Calculated properties

Formula & Space group & Functional & Result \\
\hline
V5Cu & Cmmm, orthorhombic & r²SCAN & volume of the conventional unit cell 155.6 Å³; number of atoms in the cell 12 \\
GaSb-I & - & PBE & cell volume 240.1 Å³; number of atoms in the cell 8; volume per atom 30.01 Å³ \\
RbLiClBr & R3m, rhombohedral & RPBE & cell volume V (hexagonal axes) 372.5 Å³; number of formula units Z 3; volume per atom 31.04 Å³ \\
Si5Se & Cmcm, orthorhombic & r2SCAN+rVV10 & unit-cell volume 513.1 Å³; number of formula units Z 4 \\
Ta5Pd2 & I4/mmm, tetragonal & r²SCAN & volume of the unit cell (Z = 2) 239.9 Å³ \\
Nb2PtSe2S4 & C2/m & r2SCAN+rVV10 & volume of the unit cell (Z = 2) 371.3 Å³; volume per atom 20.63 Å³ \\
rhombohedral graphite (C) & - & r2SCAN+D4 & unit cell volume (hexagonal axes, 6 atoms) 52.92 Å³ \\
Tl3Y2AcSe6 & C2/m, monoclinic & r2SCAN+rVV10 & conventional cell volume (Z = 2) 727.2 Å³; volume per atom 30.30 Å³ \\
AlHf3N5 & R-3m, rhombohedral & r²SCAN & conventional cell volume (hexagonal axes) 2622 Å³; number of atoms in the cell 216; volume per atom 12.14 Å³ \\
Ca4SiP4 & P-43n, cubic & r²SCAN & unit-cell volume (Z = 8) 1668 Å³ \\
Zr6GaSb & Pm-3 & PET-OMat-S (machine-learned potential) & unit cell volume (8 atoms) 172.7 Å³ \\
Sr2PdLiN & P4/mmm, tetragonal & MS-B86bl & cell volume V 111.3 Å³; number of formula units Z 1 \\
Tl2Sc3Zr2N4 & P-3m1, trigonal & r²SCAN & cell volume V (11 atoms) 162.6 Å³ \\
PdHgTl2 & P4_2/mnm, tetragonal & r²SCAN & volume of the unit cell 403.8 Å³; number of formula units Z 4 \\
C10H11NOS & P-1, triclinic & r2SCAN+rVV10 & unit cell volume 422.9 Å³; number of formula units Z 2; volume per atom 8.810 Å³ \\
Bi5Sb3Se12 & Pm, monoclinic & GFN1-xTB (tight binding) & unit cell volume 488.6 Å³; number of formula units Z 1; volume per atom 24.43 Å³ \\